Calculated properties

Within r2SCAN, antiperovskite PtMn₃N is found to have a B0 of 140 GPa.
Within r²SCAN+rVV10, monoclinic C₂H₆N₄O (P2₁/c, #14) is found to have a B0 of 19 GPa.
monoclinic ScTi₄N₅ (scandium titanium nitride) (C2/m, #12) was studied in r2SCAN, where its B0 equals 275 GPa.
Within r2SCAN, hexagonal Rh₆MgGeAs₃ (P6̄m2, #187) is found to have a B0 of 192 GPa.